compound & space group & functional & bulk modulus B0 [GPa] \\
\hline
orthorhombic W3NbS8 & Pmm2 & r2SCAN+rVV10 & 61 \\
monoclinic IrSiTe & C2/c & r2SCAN+rVV10 & 148 \\
monoclinic Pt5Rh5Co2 & C2/m & r2SCAN meta-GGA & 245 \\
La8SiTe4S3 & R-3m & r2SCAN+rVV10 & 67 \\
tetragonal HgCs2SiTe4 & I-42m & r2SCAN+rVV10 & 20 \\
CuHg2BS4 & I-4 & r2SCAN meta-GGA & 81 \\
monoclinic SrBaAs2 & Cm & r2SCAN+rVV10 & 40 \\
tetragonal SnTi2PbBa4O12 & P4/mmm & r2SCAN meta-GGA & 159 \\
orthorhombic Sn2GaGd & Cmcm & r2SCAN meta-GGA & 60 \\
AgPd4NiSn2 & Amm2 & MACE-MPA-0 (machine-learned potential) & 123 \\
monoclinic CoHF3 & P21/c & r2SCAN+rVV10 & 69 \\
rhombohedral HgRbK3P2 & R3m & PET-MAD-S 1.6 (machine-learned potential) & 18 \\